crystal	symmetry	system	method	linear specific heat coefficient γ [mJ/(mol K²)]
NbFeIrAl	F-43m	(110) surface, 4.3 Å film	PBEsol+DMFT	19.864
W₂V₂STe₇	P3m1	-2% (0001) biaxial strain	PBEsol+DMFT	40.57